Simulation summary

At the r²SCAN level, KTa7Nb2C9 (space group P4/mmm) shows a total magnetic moment per formula unit of 0.00 μ_B.